Computed values

| Compound | Symmetry | Case | Theory | Remark | Surface energy γ [J/m^2] |
|---|---|---|---|---|---|
| Zr4WMoC2N2 (001) surface | Pmma, #51 | - | DFT (r2SCAN) | - | 1.3 |
| Na3H2I | Immm | (010) surface, 9.4 Å film | HISS | doubtful: it includes the strain energy of another functional's geometry | 0.2 |